Calculated properties

Within r2SCAN+rVV10, NaPb₁₂WS₁₄ (R-3, No. 148) is found to have a conventional cell volume (hexagonal axes) of 2129 Å³ and a number of atoms in the cell of 84.
Au₂AgIn (P-6m2, No. 187) was studied in PBE+D3(BJ), where its cell volume (Z = 1) equals 85.93 Å³.
CaHSeI (P6₃mc, No. 186) was studied in r2SCAN+rVV10, where its unit cell volume equals 232.6 Å³ and its number of atoms in the cell equals 8.
Within r2SCAN+rVV10, Na(HF)2F·H2O (Cc) is found to have a cell volume V (Z = 8) of 694.1 Å³.